Simulation summary

Calculations on ZnDyPO (R-3m) (at T = 600 K) with r²SCAN yield an a-axis phonon thermal conductivity κ_ph of 4.3 W/m·K, a lattice thermal conductivity κ_l in the b direction of 4.3 W/m·K and a lattice thermal conductivity κ_l in the c direction of 2.5 W/m·K.

Calculations on lithium strontium orthosilicate (P3₁21) (at T = 600 K) with r²SCAN yield a lattice thermal conductivity κ_L of 2.2 W/m·K, a κ_lat without phonon-isotope scattering of 2.2 W/m·K, a lattice thermal conductivity κ_L for 100 nm grains of 1.9 W/m·K, a phonon thermal diffusivity D_ph of 0.66 mm²/s, an isochoric heat capacity per unit volume of 3.29 MJ/(m³ K) and a mode-heat-capacity-weighted average anharmonic linewidth as a percentage of frequency of 4.4.

Calculations on aluminum selenide (P3m1) (at T = 600 K) with r²SCAN+rVV10 yield a lattice thermal conductivity κ_L of 3.6 W/m·K, a κ_lat without phonon-isotope scattering of 3.7 W/m·K, a lattice thermal conductivity κ_L for 100 nm grains of 2.9 W/m·K, a phonon thermal diffusivity D_ph of 2.1 mm²/s, an isochoric heat capacity per unit volume of 1.76 MJ/(m³ K) and a mode-heat-capacity-weighted average anharmonic linewidth as a percentage of frequency of 4.1.

Calculations on La4O4Se3 (Amm2) (at 600 K) with r²SCAN yield a lattice thermal conductivity κ_L of 2.3 W/m·K, a κ_lat without phonon-isotope scattering of 2.3 W/m·K, a lattice thermal conductivity κ_L for 100 nm grains of 1.9 W/m·K, a phonon thermal diffusivity D_ph of 1.2 mm²/s, an isochoric heat capacity per unit volume of 1.90 MJ/(m³ K) and a mode-heat-capacity-weighted average anharmonic linewidth as a percentage of frequency of 4.0.